DFT results

orthorhombic Ta4Nb3W in Pmna | r2SCAN meta-GGA | average Bader volume per Ta atom: 17.8 Å^3 | average Bader volume per Nb atom: 16.5 Å^3 | average Bader volume per W atom: 20.8 Å^3
trigonal Ba3BiRh2O9 in P-3m1 | r2SCAN meta-GGA | main component V_zz of the EFG tensor at Bi: -1.36 ×10²¹ V/m² | EFG asymmetry parameter η at the Bi site: 0.00 | magnitude of e²qQ/h at the Bi site: 13.8 MHz | max. NQR freq. (Bi): 2.31 MHz | main component V_zz of the EFG tensor at Rh: -0.31 ×10²¹ V/m² | EFG asymmetry parameter η at the Rh site: 0.00
orthorhombic BaYAuTe2Se in Cmcm, electrons | r2SCAN+SOC (remark: The undoped crystal's own electrons and holes change the coefficient by 10 μV/K or more up to 10¹⁸ per cm³ at 900 K, and the second set's often at heavier doping and lower temperature too. Those values hang on the gap, and on giving electrons and holes the same relaxation time. r2SCAN usually makes a gap too narrow. HSE06 gives these bands a gap of 1.18 eV) | maximum power factor divided by relaxation time at 300 K: 4.1 ×10¹⁰ W/(m K² s) | maximum power factor divided by relaxation time at 600 K: 14 ×10¹⁰ W/(m K² s) | maximum power factor divided by relaxation time at 900 K: 25 ×10¹⁰ W/(m K² s)
monoclinic HfZrTiPd4As4 in Pm | r2SCAN meta-GGA | bulk modulus B_0: 137 GPa
orthorhombic Ca2CoB10 in Pbam | r2SCAN meta-GGA | main component V_zz of the EFG tensor at Ca: 1.24 ×10²¹ V/m² | EFG asymmetry parameter η at the Ca site: 0.53 | magnitude of e²qQ/h at the Ca site: 1.22 MHz | max. NQR freq. (Ca): 0.254 MHz | main component V_zz of the EFG tensor at Co: -10.4 ×10²¹ V/m² | EFG asymmetry parameter η at the Co site: 0.10
triclinic HgInAlTe2Se2 in P1 | r2SCAN+rVV10 | calculated E_g^dir: 1.27 eV | calculated electronic band gap E_g with SOC included: 1.15 eV
monoclinic (O2)SnF5 in C2 | r2SCAN+rVV10 | constant-volume specific heat capacity at 298 K: 0.668 J/(g K)
rhombohedral MnZrO3 in R3c, (0001) plane strained biaxially by +0.75% | PET-OMat-S (machine-learned potential) | average volume per atom: 13 Å^3/atom
cubic Cu4Al in P2_13, holes | r2SCAN+SOC (remark: The undoped crystal's own electrons and holes change the coefficient by 10 μV/K or more up to 10²¹ per cm³ at 300 K, up to 10²¹ at 600 K and up to 10²¹ at 900 K, and the second set's often at heavier doping and lower temperature too. Those values hang on the overlap, and on giving electrons and holes the same relaxation time. r2SCAN can close a real gap. HSE06 gives these bands no gap) | S (600 K, doping 1e+18 cm⁻³): 4 μV/K | S (600 K, doping 1e+19 cm⁻³): 4 μV/K | S (600 K, doping 1e+20 cm⁻³): 4 μV/K | S (600 K, doping 1e+21 cm⁻³): 6 μV/K
rhombohedral ZnIn2Bi in R3m | r2SCAN+rVV10 | mean Bader charge on zinc atoms: -0.15 e | mean Bader charge on indium atoms: 0.22 e | mean Bader charge on bismuth atoms: -0.29 e
cubic HfCu4Cd in F-43m, (211)-oriented surface | r2SCAN meta-GGA | specific surface energy: 1.9 J m-2
BaCuFeF7 in Cc | r2SCAN+U | bulk modulus B_0: 66 GPa
trigonal In2Se in P-3m1 | r2SCAN meta-GGA | average volume per atom: 27 Å^3/atom
triclinic C22H24O4S2 in P-1 | r2SCAN+rVV10 | average volume per atom: 10 Å^3/atom
Ge2STe in R3m, +0.75% biaxial strain in the (0001) plane | optB88-vdW | strain energy per atom: 0.752 meV per atom | average in-plane normal stress (+ tensile, − compressive): 0.625 GPa
rock-salt NaCl in Fm-3m | optB86b-vdW | bulk modulus B_0: 27 GPa; vs experiment: bulk modulus = 24 GPa (rock salt)
rhombohedral GaTe in R3m, temp. 300 K | r2SCAN+rVV10 | third-order force as a percentage of the second-order force for classical thermal displacements: 18 | 4ph percentage of the scattering rate of heat-carrying modes: 12 | percentage of lattice thermal conductivity from wave-like tunnelling: 0.00
monoclinic Ba4RhAsBrCl in P2/m | r2SCAN+D3(BJ) (remark: doubtful) | directionally averaged hole effective mass (harmonic mean): 1.210 m₀
tetragonal Nb2NiPtSi4 in P-4m2 | DFT (PBEsol) | average volume per atom: 14 Å^3/atom
triclinic KNa2P3O9 in P-1 | r2SCAN meta-GGA | electron–LO-phonon coupling constant α_e: 3.72 | conduction-band polaron binding energy: 172 meV | electron polaron effective mass: 1.2 m₀ | Fröhlich α (holes): 14.1 | mean energy of the longitudinal polar phonons: 44 meV
tetragonal HfSiS(001)/cubic PbS(110) junction | r2SCAN+rVV10 (remark: this method failed a lab check: work of separation) | separation work: 0.35 J m-2
tetragonal Rb2CdSnTe4 in I-42m | r2SCAN+rVV10 | density of states effective mass for electrons: 0.34 m₀ | conduction band effective density of states N_c at 300 K: 5.1e+18 per cm³ | spacing of the two lowest CBs: 2.22 eV | m_h*: 0.89 m₀ | valence-band density-of-states effective mass: 2.6 m₀ | effective valence band density of states (300 K): 1e+20 per cm³
Au3In2Sb in Immm | r2SCAN meta-GGA | D(E_F) with spin-orbit interaction: 0.39 per eV per atom
Y3Ni6Sn5 in Immm | r2SCAN meta-GGA | reflectivity for light of wavelength 450 nm: 43 % | reflectivity for light of wavelength 550 nm: 44 % | reflectivity for light of wavelength 633 nm: 49 % | reflectivity for light of wavelength 650 nm: 50 %
zinc-blende CdSe in F-43m, nitrogen substituting for selenium | HSE06 hybrid DFT | (-/0) level relative to the valence band maximum: 0.25 eV | (-/0) level's depth below the conduction band minimum: 1.27 eV
diamond (C), +2.4% [111] uniaxial strain | DFT (PBEsol) | lowest zone-centre optic mode frequency (negative when imaginary): 1234 cm-1 | mean clamped-ion dielectric constant: 5.845 | orientationally averaged refractive index in the long-wavelength limit: 2.418 | birefringence n_∥ − n_⊥ relative to the optic axis: 0.066; vs experiment: unstrained C (diamond, Fd-3m): electronic permittivity = 5.76, refractive index = 2.417 (visible light); unstrained C (graphite, P63/mmc): size of the birefringence = 0.5 (single crystal)
tetragonal ordered Mg0.5Cd0.5SnP2 in I-4 | r2SCAN+rVV10 shifted to the HSE06 gap | real part of the refractive index at 589 nm with the electric field perpendicular to c: 3.49 | refractive index at 589 nm for light polarized along c: 3.50
Y2NiPt in Pmn21 | r2SCAN meta-GGA | lightness in the CIE L*a*b* color space: 80 | a* (CIELAB colour): -1 | b*: 2 | chroma C*: 2
CaEuAl3O7 in P21 | r2SCAN meta-GGA | energy above hull (E_hull): 24 meV per atom | E_coh: 6.20 eV per atom | crystal density: 4.21 g/cm^3
triclinic KAlH4P4O14 in P-1, neutral potassium vacancy defect, K-rich | r2SCAN+rVV10 | E_form: 6.6 eV
defect chalcopyrite CdGa2Se4 in I-4, electrons | r2SCAN+SOC | maximum power factor divided by relaxation time at 300 K: 1.7 ×10¹⁰ W/(m K² s) | maximum power factor divided by relaxation time at 600 K: 4.6 ×10¹⁰ W/(m K² s) | maximum power factor divided by relaxation time at 900 K: 8.5 ×10¹⁰ W/(m K² s)
orthorhombic CuPtPS2 in Cmc2_1, holes | r2SCAN+SOC (remark: The undoped crystal's own electrons and holes change the coefficient by 10 μV/K or more up to 10¹⁹ per cm³ at 300 K, up to 10¹⁹ at 600 K and up to 10²⁰ at 900 K, and the second set's often at heavier doping and lower temperature too. Those values, of which some even have their sign reversed, hang on the gap, and on giving electrons and holes the same relaxation time. r2SCAN usually makes a gap too narrow. HSE06 gives these bands a gap of 0.71 eV) | S (900 K, doping 1e+18 cm⁻³): -23 μV/K | S (900 K, doping 1e+19 cm⁻³): -6 μV/K | S (900 K, doping 1e+20 cm⁻³): 106 μV/K | S (900 K, doping 1e+21 cm⁻³): 96 μV/K